Calculated properties

- ScZrCuZn [P4mm]: r2SCAN meta-GGA net moment 0.3 μB/atom
- OsRuFe2P4 [Pm]: DFT (PBEsol) net moment 0.0 μB/atom
- Ba2LaIn4B4N4 [P-6m2]: DFT (PBEsol) net moment 0.0 μB/atom
- LiV4OF15 [Amm2]: r²SCAN+U+rVV10 net moment 0.0 μB/atom
- GdAgOSe [P4bm]: r2SCAN meta-GGA net moment 0.0 μB/atom
- FeRh2Al8, (001) film, roughly 11 angstroms thick, using the ordered phase's crystallographic axes, outermost aluminum atoms replaced by indium: SCAN+rVV10 (remark: doubtful) net moment 0.1 μB/atom
- Ba4PuRu3O12 [R-3m]: r2SCAN meta-GGA net moment 0.0 μB/atom
- GdPt2AlSi [P4/nmm]: r2SCAN meta-GGA net moment 0.0 μB/atom
- Cs3NaAl4O8 [P-1]: r2SCAN meta-GGA net moment 0.0 μB/atom
- Li2Sr2HfSe5 [C2/m]: r2SCAN meta-GGA net moment 0.0 μB/atom
- Ir5Co3 [P4/mmm]: HISS (remark: doubtful: the cell isn't fully relaxed) net moment 0.9 μB/atom
- BaEuSn [Pnma]: r2SCAN meta-GGA net moment 0.0 μB/atom
- Ca6MnN5 [P63/mcm]: r2SCAN meta-GGA net moment 0.0 μB/atom
- Ga2Te3 [Cc]: vdW-DF3-opt2 net moment 0.0 μB/atom
- TiV14Mo [Cmmm]: r2SCAN meta-GGA net moment 0.0 μB/atom
- Cs3CuO3 [P21/c]: r²SCAN+U net moment 0.0 μB/atom